Computed values

| Compound | Symmetry | Theory | Result |
|---|---|---|---|
| Pa2OsSi2 | Immm | r²SCAN | Si-site V_zz 1.87 ×10²¹ V/m²; Si quadrupolar asymmetry parameter η_Q 0.14 |
| KHf(CO3)(PO4) | P21 | r²SCAN | K-site V_zz 2.33 ×10²¹ V/m²; K quadrupolar asymmetry parameter η_Q 0.87; K quadrupolar coupling constant C_Q (absolute value) 3.40 MHz; K NQR frequency ν_NQR (highest line) 1.90 MHz; Hf-site V_zz 11.6 ×10²¹ V/m²; Hf quadrupolar asymmetry parameter η_Q 0.77 |
| rhombohedral Pb7TeBr12 | R-3, rhombohedral | r²SCAN+rVV10 | Te-site V_zz 2.53 ×10²¹ V/m²; Te quadrupolar asymmetry parameter η_Q 0.00 |
| cubic SrPt4Bi | F-43m, cubic | r²SCAN | Sr-site V_zz 0.00 ×10²¹ V/m²; Bi-site V_zz 0.00 ×10²¹ V/m² |
| BaRu2Si2 | Fddd | r²SCAN | Ba-site V_zz 11.4 ×10²¹ V/m²; Ba quadrupolar asymmetry parameter η_Q 0.68; Ba quadrupolar coupling constant C_Q (absolute value) 65.0 MHz; Ba NQR frequency ν_NQR (highest line) 34.9 MHz; Ru-site V_zz 7.07 ×10²¹ V/m²; Ru quadrupolar asymmetry parameter η_Q 0.51 |
| C7H2NBr2Cl | P21/m | r²SCAN+rVV10 | Cl-site V_zz 35.7 ×10²¹ V/m²; Cl quadrupolar asymmetry parameter η_Q 0.12; Cl quadrupolar coupling constant C_Q (absolute value) 70.4 MHz; Cl NQR frequency ν_NQR (highest line) 35.3 MHz |
| orthorhombic Y4C2Te | Cmcm, orthorhombic | r²SCAN | C-site V_zz 0.47 ×10²¹ V/m²; C quadrupolar asymmetry parameter η_Q 0.09; Te-site V_zz -13.4 ×10²¹ V/m²; Te quadrupolar asymmetry parameter η_Q 0.05 |
| Y3AsTe2 | C2/m | r²SCAN+rVV10 | As-site V_zz 0.33 ×10²¹ V/m²; As quadrupolar asymmetry parameter η_Q 0.32; As quadrupolar coupling constant C_Q (absolute value) 2.52 MHz; As NQR frequency ν_NQR (highest line) 1.28 MHz |
| monoclinic C8H4Br2O2 | C2/c, monoclinic | r²SCAN+rVV10 | O-site V_zz 13.4 ×10²¹ V/m²; O quadrupolar asymmetry parameter η_Q 0.10; O quadrupolar coupling constant C_Q (absolute value) 8.29 MHz; O NQR frequency ν_NQR (highest line) 2.48 MHz; Br-site V_zz 77.8 ×10²¹ V/m²; Br quadrupolar asymmetry parameter η_Q 0.04 |
| hexagonal Ca3Au5 | P-62m, hexagonal | r²SCAN | Ca-site V_zz 1.64 ×10²¹ V/m²; Ca quadrupolar asymmetry parameter η_Q 0.85; Ca quadrupolar coupling constant C_Q (absolute value) 1.62 MHz; Ca NQR frequency ν_NQR (highest line) 0.320 MHz |
| LaPtAg2 | Cmcm | r²SCAN | La-site V_zz 7.87 ×10²¹ V/m²; La quadrupolar coupling constant C_Q (absolute value) 39.2 MHz; La NQR frequency ν_NQR (highest line) 8.31 MHz; Ag-site V_zz -1.74 ×10²¹ V/m²; Ag quadrupolar asymmetry parameter η_Q 0.80 |
| monoclinic Sr3Ga10GeO20 | C2/m, monoclinic | r²SCAN | Ge-site V_zz -5.00 ×10²¹ V/m²; Ge quadrupolar asymmetry parameter η_Q 0.03; Ge quadrupolar coupling constant C_Q (absolute value) 23.7 MHz; Ge NQR frequency ν_NQR (highest line) 3.95 MHz |